First-principles data

Task: estimate the DFT-r2SCAN result for rhombohedral IrPt12Ag13 (#148).
Answer: cell volume V (hexagonal axes, Z = 3) 1246 Å³ and volume per atom 15.97 Å³

Task: estimate the r²SCAN+rVV10 result for tetragonal CsSnBrCl2 (#140).
Answer: unit cell volume 690.0 Å³ and number of atoms in the cell 20

Q: What does DFT-r2SCAN give for Zr3TiSb2 (Immm)?
A: The volume of the unit cell (12 atoms) is 260.5 Å³ and the volume per atom is 21.71 Å³.

Task: estimate the DFT-PBEsol result for Ta5Au (Cmmm).
Answer: unit-cell volume 208.7 Å³ and number of atoms in the cell 12